Computed values

compound  functional  interface energy [J/m²]
TaMoN in contact with O-terminated diamond(110)  r²SCAN  -4.37
ScIr in contact with Si(001)  r²SCAN  0.38
Eu in contact with AlSb(001)  r²SCAN  -2.34
YGe in contact with ZnTe(110)  r²SCAN  0.00
CrP2 in contact with β-Ga2O3(010)  r²SCAN  1.84
NiSb2 in contact with Ge(110)  r²SCAN  0.87
HfSi in contact with BAs(001)  r²SCAN  0.85
Pd2B in contact with BeTe(001)  r²SCAN  0.76
RhBi in contact with 3C-SiC(001)  r²SCAN  1.41
Zr2Cu in contact with ZnO(000-1)  r²SCAN  -4.72
IrSi on Ge(111)  r²SCAN  1.12
Rh2Si in contact with InAlAs2(001)  r²SCAN  1.06